Calculated properties

Task: estimate the AMSET without the carriers' screening of phonons (r2SCAN's bands fitted to HSE06's, with spin-orbit coupling) result for PS<sub>2</sub> [#4].
Answer: POP share of the total hole scattering rate at 600 K (pure crystal) 93 %, thermoelectric power factor (PF) anisotropy ratio, best/worst axis, with hole doping optimized for the best axis (AMSET, T = 600 K) 3.5, maximum p-type power factor along the best axis at 600 K from AMSET 5.2 μW/(cm K²), AMSET electrical conductivity at 600 K for a hole concentration of 10¹⁹ cm⁻³ 6 S/cm and hole mobility at p = 10¹⁹ cm⁻³ and 600 K (AMSET) 4 cm²/(V s)

Q: What does AMSET without the carriers' screening of phonons (r2SCAN's bands fitted to HSE06's, with spin-orbit coupling) give for ordered Cd<sub>0.5</sub>Zn<sub>0.5</sub>Se<sub>0.5</sub>S<sub>0.5</sub> [#160]?
A: The POP share of the total hole scattering rate at 600 K (pure crystal) is 95 %, the thermoelectric power factor (PF) anisotropy ratio, best/worst axis, with hole doping optimized for the best axis (AMSET, T = 600 K) is 1.2, the maximum p-type power factor along the best axis at 600 K from AMSET is 11.7 μW/(cm K²), the AMSET electrical conductivity at 600 K for a hole concentration of 10¹⁹ cm⁻³ is 15 S/cm and the hole mobility at p = 10¹⁹ cm⁻³ and 600 K (AMSET) is 10 cm²/(V s).